First-principles data

Within r²SCAN+rVV10, Mg1 Ni4 S5 (#38) is found to have a unit cell volume (Z = 8) of 1206 Å³.
Sc2 Te3 (#71) was studied in hybrid DFT (HSE06), where its unit cell volume (Z = 2) equals 305.6 Å³.
Al1 Rh1 W2 (#139) was studied in vdW-DF-cx, where its unit cell volume (Z = 2) equals 117.8 Å³.
Cd3 Mg2 S3 Te2 (#160) was studied in DFT (PBEsol), where its cell volume V (hexagonal axes, 30 atoms) equals 827.6 Å³.